Computed values

r2SCAN+rVV10 run on LiClO4·3H2O in P63mc, (11-20) surface, ending in half a plane of H over half a plane of H and O finished: filled surface states above valence top = 0.34 eV, empty surface states below conduction bottom = 0.13 eV, tensile surface stress averaged over directions = 0.2 N/m
r2SCAN+rVV10 run on GaBiY2S6(2 0 -1) surface in P21/m, S-terminated, with Bi beneath finished: filled surface states above valence top = 0.39 eV, empty surface states below conduction bottom = 0.28 eV, tensile surface stress averaged over directions = 0.5 N/m
DFT (r2SCAN) run on PdCaBa3O6(11-20) surface in R-3c, terminated by 2 Ba, with 2 O beneath finished: filled surface states above valence top = 0.13 eV, tensile surface stress averaged over directions = 1.4 N/m
DFT (r2SCAN) run on farringtonite Mg3(PO4)2 in P21/c, (011) surface, ending in O over Mg, O, P and O finished: filled surface states above valence top = 1.07 eV, tensile surface stress averaged over directions = 0.9 N/m
DFT (r2SCAN) run on Ba3B2N4(1 0 2) surface in P212121, terminated by half a plane of N, with half a plane of Ba, half a plane of N and N beneath finished: filled surface states above valence top = 0.46 eV, empty surface states below conduction bottom = 0.35 eV, tensile surface stress averaged over directions = -0.1 N/m
DFT (r2SCAN) run on Rh2BaGe4S6(1 0 0) surface in Pbca, S-terminated, with Ge beneath finished: filled surface states above valence top = 0.47 eV, empty surface states below conduction bottom = 0.59 eV, tensile surface stress averaged over directions = 0.2 N/m